DFT results

Calculations on p-type transport in alpha-AlF3 with r2SCAN+SOC (remark: The holes are so heavy that they may hop rather than move in bands, which the calculation assumes) yield a Seebeck coefficient S at T = 600 K and doping concentration 1e+18 cm⁻³ of 890 μV K⁻¹, a Seebeck coefficient S at T = 600 K and doping concentration 1e+19 cm⁻³ of 692 μV K⁻¹, a Seebeck coefficient S at T = 600 K and doping concentration 1e+20 cm⁻³ of 494 μV K⁻¹ and a Seebeck coefficient S at T = 600 K and doping concentration 1e+21 cm⁻³ of 296 μV K⁻¹. With HSE06+SOC, we obtain for electrons in BaZnBi2 [I4/mmm] a Seebeck coefficient S at T = 600 K and doping concentration 1e+18 cm⁻³ of 17 μV K⁻¹, a Seebeck coefficient S at T = 600 K and doping concentration 1e+19 cm⁻³ of 15 μV K⁻¹, a Seebeck coefficient S at T = 600 K and doping concentration 1e+20 cm⁻³ of -1 μV K⁻¹ and a Seebeck coefficient S at T = 600 K and doping concentration 1e+21 cm⁻³ of -73 μV K⁻¹. Calculations on holes in SrAu2F12 [P-4m2] with r2SCAN+SOC yield a Seebeck coefficient S at T = 600 K and doping concentration 1e+18 cm⁻³ of 780 μV K⁻¹, a Seebeck coefficient S at T = 600 K and doping concentration 1e+19 cm⁻³ of 582 μV K⁻¹, a Seebeck coefficient S at T = 600 K and doping concentration 1e+20 cm⁻³ of 384 μV K⁻¹ and a Seebeck coefficient S at T = 600 K and doping concentration 1e+21 cm⁻³ of 191 μV K⁻¹. With r2SCAN+SOC, we obtain for electrons in TaS3 [P21/m] (remark: The undoped crystal's own electrons and holes change the coefficient by 10 μV/K or more up to 10¹⁹ per cm³ at 300 K, up to 10²⁰ at 600 K and up to 10²⁰ at 900 K, and the second set's often at heavier doping and lower temperature too. Those values hang on the gap, and on giving electrons and holes the same relaxation time. r2SCAN usually makes a gap too narrow. HSE06 gives these bands a gap of 0.49 eV) a Seebeck coefficient S at T = 600 K and doping concentration 1e+18 cm⁻³ of -10 μV K⁻¹, a Seebeck coefficient S at T = 600 K and doping concentration 1e+19 cm⁻³ of -46 μV K⁻¹, a Seebeck coefficient S at T = 600 K and doping concentration 1e+20 cm⁻³ of -150 μV K⁻¹ and a Seebeck coefficient S at T = 600 K and doping concentration 1e+21 cm⁻³ of -27 μV K⁻¹. With r2SCAN+SOC, we obtain for electrons in Na2H4Te2O7 [P-1] a Seebeck coefficient S at T = 600 K and doping concentration 1e+18 cm⁻³ of -729 μV K⁻¹, a Seebeck coefficient S at T = 600 K and doping concentration 1e+19 cm⁻³ of -531 μV K⁻¹, a Seebeck coefficient S at T = 600 K and doping concentration 1e+20 cm⁻³ of -333 μV K⁻¹ and a Seebeck coefficient S at T = 600 K and doping concentration 1e+21 cm⁻³ of -140 μV K⁻¹. With r2SCAN+SOC, we obtain for p-type transport in strontium magnesium chromium nitride Sr2MgCrN4 [Pmmn, orthorhombic] (remark: The undoped crystal's own electrons and holes change the coefficient by 10 μV/K or more up to 10¹⁸ per cm³ at 900 K, and the second set's often at heavier doping and lower temperature too. Those values hang on the gap, and on giving electrons and holes the same relaxation time. r2SCAN usually makes a gap too narrow. HSE06 gives these bands a gap of 1.97 eV) a Seebeck coefficient S at T = 600 K and doping concentration 1e+18 cm⁻³ of 731 μV K⁻¹, a Seebeck coefficient S at T = 600 K and doping concentration 1e+19 cm⁻³ of 533 μV K⁻¹, a Seebeck coefficient S at T = 600 K and doping concentration 1e+20 cm⁻³ of 338 μV K⁻¹ and a Seebeck coefficient S at T = 600 K and doping concentration 1e+21 cm⁻³ of 166 μV K⁻¹. With HSE06+SOC, we obtain for holes in Ba3Ga2Sb4 [C2/m] a Seebeck coefficient S at T = 600 K and doping concentration 1e+19 cm⁻³ of -3 μV K⁻¹ and a Seebeck coefficient S at T = 600 K and doping concentration 1e+21 cm⁻³ of 45 μV K⁻¹. Calculations on n-type carriers in rhodium tin boride Rh6Sn5B2 [P-62m, hexagonal] with HSE06+SOC yield a Seebeck coefficient S at T = 600 K and doping concentration 1e+18 cm⁻³ of 6 μV K⁻¹, a Seebeck coefficient S at T = 600 K and doping concentration 1e+19 cm⁻³ of 6 μV K⁻¹, a Seebeck coefficient S at T = 600 K and doping concentration 1e+20 cm⁻³ of 5 μV K⁻¹ and a Seebeck coefficient S at T = 600 K and doping concentration 1e+21 cm⁻³ of -1 μV K⁻¹. Calculations on p-type transport in intermetallic TiIrZnAl [F-43m, cubic] with r2SCAN+SOC (remark: The undoped crystal's own electrons and holes change the coefficient by 10 μV/K or more up to 10¹⁹ per cm³ at 600 K and up to 10²⁰ at 900 K, and the second set's often at heavier doping and lower temperature too. Those values hang on the gap, and on giving electrons and holes the same relaxation time. HSE06 gives these bands a gap of 0.71 eV) yield a Seebeck coefficient S at T = 600 K and doping concentration 1e+18 cm⁻³ of 125 μV K⁻¹, a Seebeck coefficient S at T = 600 K and doping concentration 1e+19 cm⁻³ of 313 μV K⁻¹, a Seebeck coefficient S at T = 600 K and doping concentration 1e+20 cm⁻³ of 335 μV K⁻¹ and a Seebeck coefficient S at T = 600 K and doping concentration 1e+21 cm⁻³ of 179 μV K⁻¹. Calculations on n-type carriers in rooseveltite (AsBiO4) with r2SCAN+SOC yield a Seebeck coefficient S at T = 600 K and doping concentration 1e+18 cm⁻³ of -669 μV K⁻¹, a Seebeck coefficient S at T = 600 K and doping concentration 1e+19 cm⁻³ of -471 μV K⁻¹, a Seebeck coefficient S at T = 600 K and doping concentration 1e+20 cm⁻³ of -277 μV K⁻¹ and a Seebeck coefficient S at T = 600 K and doping concentration 1e+21 cm⁻³ of -104 μV K⁻¹. With r2SCAN+SOC, we obtain for n-type carriers in barium titanium sulfide Ba3TiS5 [I4/mcm, tetragonal] a Seebeck coefficient S at T = 600 K and doping concentration 1e+18 cm⁻³ of -711 μV K⁻¹, a Seebeck coefficient S at T = 600 K and doping concentration 1e+19 cm⁻³ of -513 μV K⁻¹, a Seebeck coefficient S at T = 600 K and doping concentration 1e+20 cm⁻³ of -316 μV K⁻¹ and a Seebeck coefficient S at T = 600 K and doping concentration 1e+21 cm⁻³ of -117 μV K⁻¹. With r2SCAN+SOC, we obtain for n-type carriers in antifluorite Li2Te a Seebeck coefficient S at T = 600 K and doping concentration 1e+18 cm⁻³ of -550 μV K⁻¹, a Seebeck coefficient S at T = 600 K and doping concentration 1e+19 cm⁻³ of -353 μV K⁻¹, a Seebeck coefficient S at T = 600 K and doping concentration 1e+20 cm⁻³ of -168 μV K⁻¹ and a Seebeck coefficient S at T = 600 K and doping concentration 1e+21 cm⁻³ of -48 μV K⁻¹. Calculations on p-type transport in cadmium beryllium sulfide CdBeS2 [Pmc21, orthorhombic] with HSE06+SOC yield a Seebeck coefficient S at T = 600 K and doping concentration 1e+18 cm⁻³ of 593 μV K⁻¹, a Seebeck coefficient S at T = 600 K and doping concentration 1e+19 cm⁻³ of 395 μV K⁻¹, a Seebeck coefficient S at T = 600 K and doping concentration 1e+20 cm⁻³ of 208 μV K⁻¹ and a Seebeck coefficient S at T = 600 K and doping concentration 1e+21 cm⁻³ of 84 μV K⁻¹. With r2SCAN+SOC, we obtain for p-type transport in SiTe3Y [P-31m, trigonal] (remark: The undoped crystal's own electrons and holes change the coefficient by 10 μV/K or more up to 10¹⁸ per cm³ at 900 K, and the second set's often at heavier doping and lower temperature too. Those values hang on the gap, and on giving electrons and holes the same relaxation time. r2SCAN usually makes a gap too narrow. HSE06 gives these bands a gap of 1.21 eV) a Seebeck coefficient S at T = 600 K and doping concentration 1e+18 cm⁻³ of 612 μV K⁻¹, a Seebeck coefficient S at T = 600 K and doping concentration 1e+19 cm⁻³ of 415 μV K⁻¹, a Seebeck coefficient S at T = 600 K and doping concentration 1e+20 cm⁻³ of 228 μV K⁻¹ and a Seebeck coefficient S at T = 600 K and doping concentration 1e+21 cm⁻³ of 89 μV K⁻¹. With HSE06+SOC, we obtain for n-type carriers in barium magnesium antimonide Ba2Mg2Sb3 [C2/m, monoclinic] a Seebeck coefficient S at T = 600 K and doping concentration 1e+18 cm⁻³ of -542 μV K⁻¹, a Seebeck coefficient S at T = 600 K and doping concentration 1e+19 cm⁻³ of -366 μV K⁻¹, a Seebeck coefficient S at T = 600 K and doping concentration 1e+20 cm⁻³ of -171 μV K⁻¹ and a Seebeck coefficient S at T = 600 K and doping concentration 1e+21 cm⁻³ of -30 μV K⁻¹. With HSE06+SOC, we obtain for holes in Ag2PO3F [C2/c] (remark: The holes are so heavy that they may hop rather than move in bands, which the calculation assumes) a Seebeck coefficient S at T = 600 K and doping concentration 1e+18 cm⁻³ of 788 μV K⁻¹, a Seebeck coefficient S at T = 600 K and doping concentration 1e+19 cm⁻³ of 590 μV K⁻¹, a Seebeck coefficient S at T = 600 K and doping concentration 1e+20 cm⁻³ of 391 μV K⁻¹ and a Seebeck coefficient S at T = 600 K and doping concentration 1e+21 cm⁻³ of 188 μV K⁻¹. Calculations on p-type transport in strontium zinc nitride Sr2ZnN2 [I4/mmm, tetragonal] with HSE06+SOC yield a Seebeck coefficient S at T = 600 K and doping concentration 1e+18 cm⁻³ of 695 μV K⁻¹, a Seebeck coefficient S at T = 600 K and doping concentration 1e+19 cm⁻³ of 497 μV K⁻¹, a Seebeck coefficient S at T = 600 K and doping concentration 1e+20 cm⁻³ of 302 μV K⁻¹ and a Seebeck coefficient S at T = 600 K and doping concentration 1e+21 cm⁻³ of 118 μV K⁻¹. With HSE06+SOC, we obtain for n-type carriers in magnesium gold oxide MgAuO2 [Cmmm, orthorhombic] a Seebeck coefficient S at T = 600 K and doping concentration 1e+18 cm⁻³ of 167 μV K⁻¹, a Seebeck coefficient S at T = 600 K and doping concentration 1e+19 cm⁻³ of -114 μV K⁻¹, a Seebeck coefficient S at T = 600 K and doping concentration 1e+20 cm⁻³ of -374 μV K⁻¹ and a Seebeck coefficient S at T = 600 K and doping concentration 1e+21 cm⁻³ of -189 μV K⁻¹. With HSE06+SOC, we obtain for n-type carriers in C6CoN6Rb3 [P21/c, monoclinic] (remark: The electrons are so heavy that they may hop rather than move in bands, which the calculation assumes) a Seebeck coefficient S at T = 600 K and doping concentration 1e+18 cm⁻³ of -800 μV K⁻¹, a Seebeck coefficient S at T = 600 K and doping concentration 1e+19 cm⁻³ of -602 μV K⁻¹, a Seebeck coefficient S at T = 600 K and doping concentration 1e+20 cm⁻³ of -403 μV K⁻¹ and a Seebeck coefficient S at T = 600 K and doping concentration 1e+21 cm⁻³ of -202 μV K⁻¹. Calculations on n-type carriers in BaO8P2Pd [C2/m, monoclinic] with HSE06+SOC yield a Seebeck coefficient S at T = 600 K and doping concentration 1e+18 cm⁻³ of -752 μV K⁻¹, a Seebeck coefficient S at T = 600 K and doping concentration 1e+19 cm⁻³ of -554 μV K⁻¹, a Seebeck coefficient S at T = 600 K and doping concentration 1e+20 cm⁻³ of -356 μV K⁻¹ and a Seebeck coefficient S at T = 600 K and doping concentration 1e+21 cm⁻³ of -160 μV K⁻¹. Calculations on p-type transport in stillwellite-type BGeLaO5 [P31, trigonal] with HSE06+SOC yield a Seebeck coefficient S at T = 600 K and doping concentration 1e+18 cm⁻³ of 747 μV K⁻¹, a Seebeck coefficient S at T = 600 K and doping concentration 1e+19 cm⁻³ of 548 μV K⁻¹, a Seebeck coefficient S at T = 600 K and doping concentration 1e+20 cm⁻³ of 349 μV K⁻¹ and a Seebeck coefficient S at T = 600 K and doping concentration 1e+21 cm⁻³ of 140 μV K⁻¹. With HSE06+SOC, we obtain for holes in Rb2Pt(CN)4 [Imma] a Seebeck coefficient S at T = 600 K and doping concentration 1e+18 cm⁻³ of 685 μV K⁻¹, a Seebeck coefficient S at T = 600 K and doping concentration 1e+19 cm⁻³ of 487 μV K⁻¹, a Seebeck coefficient S at T = 600 K and doping concentration 1e+20 cm⁻³ of 286 μV K⁻¹ and a Seebeck coefficient S at T = 600 K and doping concentration 1e+21 cm⁻³ of 70 μV K⁻¹. Calculations on n-type carriers in NO6TeY [Cmce, orthorhombic] with r2SCAN+SOC (remark: The electrons are so heavy that they may hop rather than move in bands, which the calculation assumes) yield a Seebeck coefficient S at T = 600 K and doping concentration 1e+18 cm⁻³ of -792 μV K⁻¹, a Seebeck coefficient S at T = 600 K and doping concentration 1e+19 cm⁻³ of -594 μV K⁻¹, a Seebeck coefficient S at T = 600 K and doping concentration 1e+20 cm⁻³ of -396 μV K⁻¹ and a Seebeck coefficient S at T = 600 K and doping concentration 1e+21 cm⁻³ of -196 μV K⁻¹. With HSE06+SOC, we obtain for electrons in GaTaO4 [Cmmm] a Seebeck coefficient S at T = 600 K and doping concentration 1e+18 cm⁻³ of -554 μV K⁻¹, a Seebeck coefficient S at T = 600 K and doping concentration 1e+19 cm⁻³ of -358 μV K⁻¹, a Seebeck coefficient S at T = 600 K and doping concentration 1e+20 cm⁻³ of -176 μV K⁻¹ and a Seebeck coefficient S at T = 600 K and doping concentration 1e+21 cm⁻³ of -70 μV K⁻¹. Calculations on n-type carriers in lead zirconium oxide PbZrO4 [I41/a, tetragonal] with HSE06+SOC yield a Seebeck coefficient S at T = 600 K and doping concentration 1e+18 cm⁻³ of -479 μV K⁻¹, a Seebeck coefficient S at T = 600 K and doping concentration 1e+19 cm⁻³ of -285 μV K⁻¹ and a Seebeck coefficient S at T = 600 K and doping concentration 1e+20 cm⁻³ of -116 μV K⁻¹. Calculations on p-type transport in intermetallic Nb5Ga13 [Cmmm, orthorhombic] with HSE06+SOC yield a Seebeck coefficient S at T = 600 K and doping concentration 1e+18 cm⁻³ of 18 μV K⁻¹, a Seebeck coefficient S at T = 600 K and doping concentration 1e+19 cm⁻³ of 18 μV K⁻¹, a Seebeck coefficient S at T = 600 K and doping concentration 1e+20 cm⁻³ of 18 μV K⁻¹ and a Seebeck coefficient S at T = 600 K and doping concentration 1e+21 cm⁻³ of 18 μV K⁻¹. With r2SCAN+SOC, we obtain for n-type carriers in As2O11Te3 [P-1, triclinic] a Seebeck coefficient S at T = 600 K and doping concentration 1e+18 cm⁻³ of -630 μV K⁻¹, a Seebeck coefficient S at T = 600 K and doping concentration 1e+19 cm⁻³ of -432 μV K⁻¹, a Seebeck coefficient S at T = 600 K and doping concentration 1e+20 cm⁻³ of -237 μV K⁻¹ and a Seebeck coefficient S at T = 600 K and doping concentration 1e+21 cm⁻³ of -84 μV K⁻¹. Calculations on p-type transport in yttrium tin selenide Y2SnSe4 [C2/m, monoclinic] with r2SCAN+SOC (remark: The undoped crystal's own electrons and holes change the coefficient by 10 μV/K or more up to 10¹⁸ per cm³ at 900 K, and the second set's often at heavier doping and lower temperature too. Those values hang on the gap, and on giving electrons and holes the same relaxation time. r2SCAN usually makes a gap too narrow. HSE06 gives these bands a gap of 1.20 eV) yield a Seebeck coefficient S at T = 600 K and doping concentration 1e+18 cm⁻³ of 529 μV K⁻¹, a Seebeck coefficient S at T = 600 K and doping concentration 1e+19 cm⁻³ of 333 μV K⁻¹, a Seebeck coefficient S at T = 600 K and doping concentration 1e+20 cm⁻³ of 155 μV K⁻¹ and a Seebeck coefficient S at T = 600 K and doping concentration 1e+21 cm⁻³ of 53 μV K⁻¹. Calculations on p-type transport in strontium lanthanum scandium oxide SrLaScO4 [Cmc21, orthorhombic] with HSE06+SOC yield a Seebeck coefficient S at T = 600 K and doping concentration 1e+18 cm⁻³ of 758 μV K⁻¹, a Seebeck coefficient S at T = 600 K and doping concentration 1e+19 cm⁻³ of 560 μV K⁻¹, a Seebeck coefficient S at T = 600 K and doping concentration 1e+20 cm⁻³ of 365 μV K⁻¹ and a Seebeck coefficient S at T = 600 K and doping concentration 1e+21 cm⁻³ of 187 μV K⁻¹. With r2SCAN+SOC, we obtain for p-type transport in strontium calcium arsenide SrCa2As2 [P-3m1, trigonal] a Seebeck coefficient S at T = 600 K and doping concentration 1e+18 cm⁻³ of 644 μV K⁻¹, a Seebeck coefficient S at T = 600 K and doping concentration 1e+19 cm⁻³ of 446 μV K⁻¹, a Seebeck coefficient S at T = 600 K and doping concentration 1e+20 cm⁻³ of 257 μV K⁻¹ and a Seebeck coefficient S at T = 600 K and doping concentration 1e+21 cm⁻³ of 120 μV K⁻¹. With r2SCAN+SOC, we obtain for n-type carriers in monoclinic Cu2S3Si (remark: The undoped crystal's own electrons and holes change the coefficient by 10 μV/K or more up to 10¹⁸ per cm³ at 900 K, and the second set's often at heavier doping and lower temperature too. Those values hang on the gap, and on giving electrons and holes the same relaxation time. r2SCAN usually makes a gap too narrow. HSE06 gives these bands a gap of 1.75 eV) a Seebeck coefficient S at T = 600 K and doping concentration 1e+18 cm⁻³ of -659 μV K⁻¹, a Seebeck coefficient S at T = 600 K and doping concentration 1e+19 cm⁻³ of -461 μV K⁻¹, a Seebeck coefficient S at T = 600 K and doping concentration 1e+20 cm⁻³ of -268 μV K⁻¹ and a Seebeck coefficient S at T = 600 K and doping concentration 1e+21 cm⁻³ of -96 μV K⁻¹. With r2SCAN+SOC, we obtain for p-type transport in barium lutetium oxide BaLu2O4 [Pnma, orthorhombic] a Seebeck coefficient S at T = 600 K and doping concentration 1e+18 cm⁻³ of 760 μV K⁻¹, a Seebeck coefficient S at T = 600 K and doping concentration 1e+19 cm⁻³ of 561 μV K⁻¹, a Seebeck coefficient S at T = 600 K and doping concentration 1e+20 cm⁻³ of 364 μV K⁻¹ and a Seebeck coefficient S at T = 600 K and doping concentration 1e+21 cm⁻³ of 177 μV K⁻¹.